Simulation summary

Hf2Cr3Co (space group C2/m) / r2SCAN meta-GGA / μ_0M_s 0.34 T / spin polarization P at the Fermi energy -2 %
MnGeTeO6 (space group P-31c) / r²SCAN+U / maximum phonon wavenumber 737 1/cm / centroid of the phonon DOS 406 1/cm / Debye temperature from the first moment of the phonon density of states 779 K / max. phononic bandgap width 28 1/cm / zero-point energy 75.5 meV/atom / constant-volume specific heat capacity at 298 K 0.458 kJ/(kg K)
monoclinic C₈H₆Te₂ (space group P2₁/c) / r²SCAN+D3(BJ) / volumetric mass density 2.763 g/cm3 / average nearest-neighbor distance 1.242 Å / cell parameter a 9.593 Å / lattice parameter b 5.874 Å / c 8.182 Å / ∠(a, c) of the conventional cell 111.3 °
M'-YTaO4 (space group P2/c), Sr substituting for Y, 1 in 4 / r²SCAN+D3(BJ)-ATM / net spin magnetisation per cell 0.951 Bohr magnetons / largest local spin magnetic moment μ_spin 0.089 Bohr magnetons
orthorhombic CdSbS₂Cl (space group Pnma), Cl-site vacancy / r²SCAN with HSE06 band edges (remark: further charges may be stable) / (+/-) transition level above the valence band 1.79 eV / (+/-) transition level below the conduction band 0.61 eV
Ag2CO2Br2 (space group C2/m) / r²SCAN+rVV10 / V/N 21.9 A^3/atom
rhombohedral In₂AgTlCl₈ (space group R3̄) / r²SCAN+rVV10 / unsigned quadrupole coupling constant (QCC) of In 12.8 MHz / max. NQR freq. (In) 2.14 MHz
La2AgAu (space group Pmc21) / r2SCAN meta-GGA / mean Bader effective charge Q_B of La 1.36 e / mean Bader effective charge Q_B of Ag -1.15 e / mean Bader effective charge Q_B of Au -1.58 e
orthorhombic NpNa₅Te₄ (space group Immm) / r²SCAN+rVV10 / ΔE_f -1.13 eV per atom
orthorhombic GaPdIrMg (space group Pmmm) / r2SCAN meta-GGA / R at λ = 450 nm 49 % / R at λ = 550 nm 52 % / R at λ = 633 nm 57 % / R at λ = 650 nm 58 %
tetragonal Sn₄In₃ZnBa₂ (space group P4̄m2) / r2SCAN meta-GGA / mean Bader effective charge Q_B of Ba 1.32 e / mean Bader effective charge Q_B of Zn -0.10 e / mean Bader effective charge Q_B of In -0.09 e / mean Bader effective charge Q_B of Sn -0.56 e
CoNi5Rh2 (space group Pbam) / r²SCAN with spin–orbit coupling / Co orbital moment for magnetization along the a axis 0.076 Bohr magnetons / Co orbital moment for magnetization along the b axis 0.081 Bohr magnetons
interface between Ta(110) and rock salt-structured LiF(001) / r²SCAN+rVV10 (remark: this method failed a lab check: a work of adhesion's change between two substrates) / work of separation 0.310 J m⁻² / work of adhesion (lesser of the work of separation and twice the metal surface energy) 0.311 J m⁻² / contact angle (CA) 153 °
monoclinic Tc₂Sr₂Si₂C (space group C2/m) / r2SCAN meta-GGA / plasma energy 2.67 eV / r.m.s. Fermi speed 3.09 ×10⁵ m/s / ρλ 23.2 ×10⁻¹⁶ Ω m² / smallest principal plasma frequency 1.75 eV / highest plasma frequency ω_p in any direction 3.78 eV / product of resistivity and electron mean free path along the most favourable axis 12.2 ×10⁻¹⁶ Ω m²
BiSbSe3 (space group R3m), at 3 GPa / PET-OMat-S+D3(BJ) (machine-learned potential) (remark: without LO-TO splitting) / highest optical phonon frequency at Γ 209 1/cm
rhombohedral UHBr₂ (space group R3m) / r²SCAN+rVV10 / magnitude of the U spin magnetic moment with spin-orbit coupling 2.19 Bohr magnetons
Cr2Ti2O7 (space group P21/c) / r²SCAN+U / volumetric mass density 4.60 g/cm3 / energy relative to competing phases 46 meV/atom
orthorhombic Nb₃SiTe₆ (space group Pnma) / r²SCAN+D4 (remark: the magnetic order is undecided) / highest magnetic moment on any atom 0.18 Bohr magnetons / μ_0M_s 0.02 T / abs(P(E_F)) 8 % / FM stabilisation energy against the most favourable competing order 0.0 meV per magnetic atom
tetragonal Al₂CuZr₈ (space group P4/mmm) / r2SCAN meta-GGA / g(E_F) 0.67 per eV per atom
EuIrAgH6 (space group F-43m) / r2SCAN meta-GGA / electron DOS effective mass 0.66 m_e / CB effective density of states at room temperature 1.4e+19 cm⁻³ / energy separation to the next conduction band of the same spin 1.89 eV / absolute energy difference between the majority- and minority-spin conduction band edges 0.15 eV / valence-band separation E_v1 − E_v2 within the VBM spin channel 0.00 eV / depth of the opposite-spin valence-band top below the VBM 2.95 eV
Ca3AlP3 (space group Cmce) / HSE06 hybrid DFT / computed E_g (direct) 1.88 eV / computed E_g (with SOC) 1.88 eV
tetragonal AlCu₂Ti (space group P4/mmm) / MACE-MPA-0 (machine-learned potential) / modulus of rigidity (Hill average) 55.67 GPa / Young's modulus (Voigt–Reuss–Hill average) 146.6 GPa / elastic stiffness coefficient c11 162.1 GPa / elastic stiffness coefficient c12 101.9 GPa / elastic stiffness coefficient c13 123.7 GPa / elastic stiffness coefficient c33 200.4 GPa
rhombohedral Ca₂AsPS₆ (space group R3), -0.5% (0001) biaxial strain / r²SCAN+D3(BJ) / computed E_g^dir 2.742 eV
tetragonal InPt₆As (space group P4/mmm) / r2SCAN meta-GGA / bulk modulus B 217 GPa